| formula | symmetry | system | method | (2+/1+) double donor level above the valence band [eV] | (2+/1+) double donor level below the conduction band [eV] | (1+/0) donor level above the valence band [eV] | (1+/0) donor level below the conduction band [eV] | (0/1-) acceptor level above the valence band [eV] | (0/1-) acceptor level below the conduction band [eV] |
|---|---|---|---|---|---|---|---|---|---|
| Zn2SnSe4 | I-4, #82 | selenium-on-zinc antisite defect, Wyckoff 2c, x = 0, y = 0.5, z = 0.25 | r2SCAN+rVV10 with HSE06 band edges | 0.21 | 1.56 | 0.63 | 1.14 | 1.40 | 0.37 |